crystal; space group; method; result
Sr₂FeGe₂O₇; P2₁2₁2, #18; HSE; maximum absolute site-projected moment within Fe spheres 3.33 μB
KTl₄Np₃O₁₂; Im3̄m, #229; HSE; maximum absolute site-projected moment within Np spheres 0.87 μB
6H-perovskite Ba₃CeRu₂O₉; -; HSE; maximum absolute site-projected moment within Ru spheres 0.97 μB
FrNiI₃; P6₃/mmc, #194; HSE; maximum absolute site-projected moment within Ni spheres 1.56 μB
KCoB₄O₆F₃; P2₁/c, #14; HSE; maximum absolute site-projected moment within Co spheres 2.65 μB
AcCuOsO₆; P1, #1; HSE; "maximum absolute site-projected moment within Cu spheres 0.71 μB; maximum absolute site-projected moment within Os spheres 0.39 μB; maximum absolute site-projected moment within O spheres 0.15 μB"
SrMnF₆; R3̄m, #166; HSE; maximum absolute site-projected moment within Mn spheres 2.52 μB
Cr2W3O12; R-3; HSE; maximum absolute site-projected moment within Cr spheres 2.42 μB
InAlCr₂O₆; R3, #146; HSE; maximum absolute site-projected moment within Cr spheres 2.50 μB
AcB₁₂H₁₂; P31c, #159; HSE; maximum absolute site-projected moment within Ac spheres 0.12 μB
Cs₂NiCrS₄; Fddd, #70; HSE; "maximum absolute site-projected moment within Cr spheres 1.50 μB; maximum absolute site-projected moment within Ni spheres 1.17 μB"
NiRh2Te4; C2/m; HSE; maximum absolute site-projected moment within Ni spheres 0.95 μB